DFT results

According to r2SCAN, VFeAs2 [Pmc21] has a Drude plasma energy ħΩ_p of 0.97 eV, a root-mean-square Fermi velocity of 1.18 ×10⁵ m/s, a ρλ of 71.9 ×10⁻¹⁶ Ω m², an ω_p,min of 0.53 eV, a max. plasma freq. of 1.21 eV and a ρλ along the most favorable axis of 49.6 ×10⁻¹⁶ Ω m².

According to r2SCAN, TaNb6W [Amm2] has a Drude plasma energy ħΩ_p of 7.24 eV, a root-mean-square Fermi velocity of 5.51 ×10⁵ m/s, a ρλ of 5.57 ×10⁻¹⁶ Ω m², an ω_p,min of 6.64 eV, a max. plasma freq. of 8.18 eV and a ρλ along the most favorable axis of 4.42 ×10⁻¹⁶ Ω m².

At the PBEsol level, Be2Si2As3P [Pm] shows a volume per atom of 18.3 A^3/atom.

At the r2SCAN level, NiRhSn2 [Pmc2_1] shows a principal component of the electric field gradient at the nickel site of 0.92 ×10²¹ V/m², a η_Q(Ni) of 0.24, an absolute value of the nuclear quadrupole coupling constant of nickel of 3.61 MHz, a highest nuclear quadrupole resonance frequency of nickel of 1.82 MHz, a principal component of the electric field gradient at the rhodium site of -4.99 ×10²¹ V/m² and a η_Q(Rh) of 0.55.